crystal & space group & system & experimental value & theory & remark & result \\
\hline
Pbcn W2C(010) on Cmcm Nb2B3(010) & - & - & - & r²SCAN+rVV10 & - & work of separation 4.75 J/m²; shortest distance across 2.19 Å; contact potential 0.28 eV \\
BaN & C2/m, #12 & - & - & r²SCAN+rVV10 shifted to the HSE06 gap & - & computed onset above band gap 0.06 eV; onset of direct absorption at 10 per μm 1.58 eV; direct absorption at 589 nm 18 per μm; efficiency of an ideal solar cell 0.5 μm thick by direct absorption 31.1 % \\
Pr$_6$RuBr$_{10}$ & P$\bar{1}$, #2 & - & - & r²SCAN+rVV10 & - & hole mass (at 5° from c) 3.0 m_e; hole mass (at 14° from [1−10]) 7.7 m_e; hole mass (at 28° from [110]) 48 m_e \\
BaRu6O12 & P4/n & - & - & DFT-r2SCAN & without LO-TO splitting & highest zone-center phonon frequency 710 cm-1 \\
ZnIn$_2$Te$_3$S & P1, #1 & - & - & r²SCAN+rVV10 & - & electron density of states mass 0.29 m_e; effective density of conduction states at 300 K 3.9e+18 per cm³; distance to the next conduction band 0.67 eV; hole mass 0.53 m_e; hole density of states mass 1.2 m_e; effective density of valence states at 300 K 3.5e+19 per cm³ \\
LuGaAl & P$\bar{6}$m2, #187 & no spin & - & DFT-r2SCAN & - & density 7.90 g/cm³; cohesive energy 4.17 eV/atom; states at Fermi level 0.322 per eV per atom \\
KTl2SbBr6 & R3 & - & - & r²SCAN+rVV10 & - & quadrupole coupling size (Sb) 2.24 MHz; highest NQR line (Sb) 0.671 MHz \\
Mo$_2$Te$_3$ & P$\bar{1}$, #2 & - & - & r²SCAN+rVV10 & - & volume 25.4 Å³/atom \\
MgBi$_2$ & R$\bar{3}$m, #166 & - & - & r²SCAN+rVV10 & - & formation energy -0.07 eV/atom \\
cubic CoSe$_2$ & Pa$\bar{3}$, #205 & - & - & DFT-r2SCAN & - & rms displacement along one axis at 0 K (Co) 0.040 Å; rms displacement along one axis at 0 K (Se) 0.038 Å \\
Zn$_2$SiO$_4$ phase II & - & -3% uniaxial strain along [001] & unstrained Zn2SiO4 (willemite, R-3): static permittivity = 6.6 (ceramic, at microwave frequency) & DFT-PBEsol & - & static dielectric constant 9.5 \\
BaZn$_2$Sb$_2$ & Pnma, #62 & holes & - & HSE06 with spin–orbit coupling & - & Seebeck coefficient at 900 K (doping 1e+18 per cm³) -55 μV/K; Seebeck coefficient at 900 K (doping 1e+19 per cm³) -27 μV/K; Seebeck coefficient at 900 K (doping 1e+20 per cm³) 124 μV/K \\